Calculated properties

Calculations on Ga2Si2Sr (space group P-3m1, no. 164) with DFT-PBEsol yield a formation energy from the elements of -0.3 eV per atom.

With DFT-PBEsol, we obtain for BeCd5Te6 (space group P3m1, no. 156) a formation energy from the elements of -0.3 eV per atom.

With PET-OMAD-S (machine-learned potential), we obtain for PtScY (space group P-62m, no. 189) a formation energy from the elements of -0.9 eV per atom.

With r2SCAN+U, we obtain for Mn2FeF8 (space group I-42m) a formation energy from the elements of -2.7 eV per atom.

With DFT-HSE06, we obtain for ordered Cd0.6Zn0.4Se (space group Cm, no. 8) a formation energy from the elements of -0.8 eV per atom.

With DFT (LDA), we obtain for Ag4Al6IrNi (space group P4mm, no. 99) (remark: doubtful: it includes the strain energy of another functional's geometry) a formation energy from the elements of -0.3 eV per atom.

With DFT (LDA), we obtain for InSbSe2 (space group P4/mmm, no. 123) (remark: doubtful) a formation energy from the elements of -0.3 eV per atom.

Calculations on Y2FeGe4 (space group P21) with DFT-r2SCAN yield a formation energy from the elements of -0.6 eV per atom.

With DFT-r2SCAN, we obtain for ClCoHO (space group P63mc, no. 186) a formation energy from the elements of -1.1 eV per atom.

With r2SCAN+rVV10, we obtain for Cl6CsHTc (space group Cm, no. 8) a formation energy from the elements of -1.3 eV per atom.

Calculations on CrNi3P3Pd2 (space group Amm2, no. 38) with DFT-PBEsol yield a formation energy from the elements of -0.6 eV per atom.

With DFT-PBEsol, we obtain for Mo3W5 (space group Pmm2) a formation energy from the elements of 0.1 eV per atom.